According to r2SCAN meta-GGA, brownmillerite Sr2In2O5 (Ima2) (-0.5% uniaxial strain along [010]) has an E$_{strained}$ − E$_{unstrained}$ of 0.186 meV atom⁻¹ and a uniaxial normal stress (compression negative) of -0.634 GPa.
At the rigid-ion Morse (force field) level, layered perovskite Ca$_{3}$Ti$_{2}$O$_{7}$ (biaxial ε$_{∥}$ = +0.75%, (001) plane) shows an E$_{strained}$ − E$_{unstrained}$ of 1.157 meV atom⁻¹ and an average in-plane stress (tensile positive) of 2.048 GPa.
According to r2SCAN meta-GGA, ordered Cd$_{0.5}$Zn$_{0.5}$S$_{0.5}$Se$_{0.5}$ (P6$_{3}$mc, hexagonal) (under biaxial strain of +2% in the (10$\bar{1}$0) plane, other dimensions fixed) has an E$_{strained}$ − E$_{unstrained}$ of 7.780 meV atom⁻¹ and an average in-plane stress (tensile positive) of 2.713 GPa.
According to SevenNet-l3i5 (machine-learned potential), alpha-Bi2O3 (P21/c) (+2% uniaxial strain along [100]) has an E$_{strained}$ − E$_{unstrained}$ of 1.088 meV atom⁻¹ and a uniaxial normal stress (compression negative) of 1.011 GPa.
According to DFT (PBEsol), AlScN2 (C2/m) (-1.5% biaxial strain in the (100) plane) has an E$_{strained}$ − E$_{unstrained}$ of 7.817 meV atom⁻¹ and an average in-plane stress (tensile positive) of -8.706 GPa.
According to r2SCAN meta-GGA, NbP$_{2}$ (C2/m, monoclinic) (biaxial ε$_{∥}$ = -0.5%, (001) plane) has an E$_{strained}$ − E$_{unstrained}$ of 0.824 meV atom⁻¹ and an average in-plane stress (tensile positive) of -1.626 GPa.
According to MACE-MPA-0 (machine-learned potential), Bi$_{2}$O$_{2}$Te (I4/mmm, tetragonal) (under biaxial strain of +1.6% in the (001) plane, other dimensions fixed) has an E$_{strained}$ − E$_{unstrained}$ of 6.929 meV atom⁻¹ and an average in-plane stress (tensile positive) of 3.212 GPa.
At the DFT (PBEsol) level, A15 Nb3Sn (Pm-3n) (-2% uniaxial strain along [111]) (remark: doubtful) shows an E$_{strained}$ − E$_{unstrained}$ of 1.256 meV atom⁻¹.